Within DFT (PBEsol), BaPdInSn (R3m) is found to have a product of resistivity and electron mean free path, averaged over directions of 18.45 10⁻¹⁶ Ω m², an ab-plane ρ × λ of 16.72 10⁻¹⁶ Ω m², a ρλ along the c-axis of 23.28 10⁻¹⁶ Ω m², a Poisson's ratio from the Hill-averaged bulk and shear moduli of 0.315, a longitudinal sound velocity v_l (polycrystalline) of 3.388 km s⁻¹ and a v_t (polycrystal) of 1.759 km s⁻¹.